cubic W₃Pt (Pm3̄m, #221)
functional: EAM (force field)
volume of the unit cell: 69.28 Å³
number of atoms in the cell: 4

cubic Fe₃CoN₄ (P4̄3m, #215)
functional: DFT (PBEsol)
unit-cell volume (8 atoms): 74.27 Å³
volume per atom: 9.283 Å³

trigonal MoTa₂Se₃Te₃ (P3m1, #156)
functional: r2SCAN+rVV10
unit-cell volume: 219.1 Å³
number of atoms in the cell: 9
volume per atom: 24.34 Å³

orthorhombic tin disulfide (Pnnm, #58)
functional: hybrid DFT (HSE06)
unit-cell volume: 159.5 Å³
number of atoms in the cell: 6
volume per atom: 26.59 Å³